DFT results

[GGA-PBE] rhombohedral Al₂LiB₆ in R-3m: volume of the unit cell (hexagonal axes, Z = 3) = 226.5 Å³
[Stillinger-Weber (force field)] Cd4ZnSTe4 in Cm: conventional cell volume = 615.3 Å³, number of atoms in the cell = 20
[GGA-PBEsol] tetragonal NbLi₃O₄ in I4/mmm: cell volume V (16 atoms) = 141.6 Å³
[LDA] monoclinic ScSbO₄ in P2₁/c: conventional cell volume (Z = 2) = 137.0 Å³